DFT results

Q: What does r2SCAN+rVV10 give for C12H12B2N4 (space group P21/c)?
A: The formation energy is -0.2 eV per atom.

Task: estimate the PBEsol result for MnLiC₂O₆ (space group R3̄, #148).
Answer: formation energy -1.6 eV per atom

Q: What does PBEsol give for GaIn₃N₂SbAs (space group Cm, #8)?
A: The formation energy is 0.0 eV per atom.

Task: estimate the r2SCAN result for Al₅O₈ (space group P6₃mc, #186).
Answer: formation energy -3.1 eV per atom

Task: estimate the r2SCAN+U result for MnSnF6 (space group R-3).
Answer: formation energy -2.9 eV per atom

Q: What does r2SCAN give for Cu₃LaAs₂ (space group P3̄m1, #164)?
A: The formation energy is -0.6 eV per atom.

Q: What does r2SCAN give for SrZrN2 (space group P63/mmc)?
A: The formation energy is -1.6 eV per atom.

Q: What does r2SCAN+rVV10 give for ScPO4·2H2O (space group P21/c)?
A: The formation energy is -2.1 eV per atom.
Experimentally, ScPO4·2H2O (P21/c) has a formation enthalpy of -2421 kJ/mol for ScPO4(H2O)2 (298 K).

Q: What does r2SCAN give for NiSrSi (space group P2₁3, #198)?
A: The formation energy is -0.6 eV per atom.

Q: What does HSE06 give for Sn3PbSi (space group R3m)?
A: The formation energy is 0.2 eV per atom.

Task: estimate the r2SCAN+U result for CrMnTl₂F₆ (space group I4/mmm, #139).
Answer: formation energy -2.5 eV per atom

Q: What does r2SCAN give for Sc (space group R-3m)?
A: The formation energy is 0.0 eV per atom.